According to r2SCAN with spin–orbit coupling, V₂WFe (#51) has a mL(Fe) with spins along the a direction of 0.052 Bohr magnetons.
At the DFT-r2SCAN level, amorphous Ni67Ir22Ta11 (remark: a learned potential made the glass; some cells are partly ordered; this method failed its lab check) shows a thermal conductivity (electronic + lattice) at 300 K of 7.63 W/(m·K), a thermal conductivity (electronic, 300 K) of 7.01 W/(m·K) and a phonon thermal conductivity at 300 K of 0.61 W/(m·K).
At the DFT-r2SCAN level, Mg4CrRh5 (P4/mmm) shows a dNN(Cr–Rh) of 2.60 Å and a dNN(Mg–Rh) of 2.65 Å.
According to PBE+U, MoBr₃ (#59) has an E_f of -0.8 eV atom⁻¹. Experimentally, MoBr3 (phase not stated) has a formation enthalpy of -284 kJ/mol (298 K).
According to r2SCAN+rVV10, C₂₆H₃₂N₁₀NiS₂ (#2) has a theoretical minimum direct band gap of 3.48 eV.
At the r2SCAN+rVV10 level, K2NpSnSe4 (P2/m) shows a 3p-projected electron count per K site in the occupied bands of 6.0, a K 3p-band center vs. VBM (occupied states) of -14.10 eV, a 6d-projected electron count per Np site in the occupied bands of 2.3, a 5f-projected electron count per Np site in the occupied bands of 3.9, a Np 5f-band center vs. VBM (occupied states) of -1.35 eV and a 5s-projected electron count per Sn site in the occupied bands of 1.9.
At the DFT-r2SCAN level, CrCo₄Ni (#123) shows a bulk elastic modulus of 216 GPa.
According to DFT-HSE06, LiSnCl₃ (#161) has a theoretical minimum direct band gap of 4.65 eV and a bandgap calculated with spin–orbit coupling (SOC) of 4.54 eV.
According to r2SCAN with spin–orbit coupling, holes in Ba₄PtTi₂O₁₀ (#64) (remark: The holes are so heavy that they may hop rather than move in bands, which the calculation assumes) has a maximum S²σ/τ at 300 K of 2.0 ×10¹⁰ W/(m K² s), a maximum S²σ/τ at 600 K of 1.4 ×10¹⁰ W/(m K² s) and a maximum S²σ/τ at 900 K of 1.2 ×10¹⁰ W/(m K² s).
At the DFT-r2SCAN level, the (101) surface of CoPt2 (I4/mmm) (ending in half a plane of Co over Pt) shows a surface relaxation Δz of the outer Co atoms (relative to the slab center, outward positive) of -0.32 Å.
According to DFT-r2SCAN, La2Rh3 (Cmce) has an unscreened Drude plasma frequency ħω_p of 2.86 eV, a lowest principal unscreened plasma frequency of 1.86 eV, a position of the lowest plasmon resonance of 10.11 eV, a solar absorptance of an opaque sample of 42 %, a daylight transmittance of a 10 nm film of 18 % and a spectral extent of optical hyperbolicity of 0.00 eV.
At the r2SCAN+U+rVV10 level, Na₂TlCrBr₆ (#146) shows a magnetic moment on the chromium atom of 2.93 Bohr magnetons.
According to HSE03, Ag₃MnF₇(010) (#8) (3.5 Å thick film) has a total magnetic moment per atom of 0.3 μB per atom.
According to DFT-r2SCAN, Zn7In (Fm-3m) has a dip position in the reflection spectrum of 490 nm and a reflectivity at the dip of 76 %.
At the PBEsol+D3 level, GeNH₆F (#160) shows an electron effective mass m* of 0.54 m_e.
According to rVV10, Bi₃SbS₄Br₄ (#1) (biaxial ε∥ = +2.4%, (100) plane) has a lowest q = 0 optical phonon frequency ν_opt (minus sign if imaginary) of 30.31 cm^-1.